Computed values

Within LDA, zinc gallate spinel (+1.6% [001] uniaxial strain, lateral dimensions fixed) is found to have an electron band mass of 0.23 mₑ.

Within r2SCAN+rVV10, triclinic K2SiS3 (potassium metathiosilicate) (P-1, No. 2) is found to have an electron band mass of 1.00 mₑ.